{"formula": "Nd3Cu4Ge4", "sg": "Immm", "case": "(121) surface", "xc": "r2SCAN", "E_surf [J/m2]": 1.2}
{"formula": "(11-20) ZnHg3Te4 surface", "sg": "R3m", "case": "6.8 Å slab", "xc": "PET-OMAD-S+D3(BJ) (machine-learned potential)", "E_surf [J/m2]": 0.4}